According to lab measurements, Ni3S4 (spinel, Fd-3m, 56 atoms per cell) has a unit cell volume of 862.8 Å³.